## monoclinic magnesium aluminum hydride (P2)
hybrid DFT (HSE06) results
computed bandgap: 3.43 eV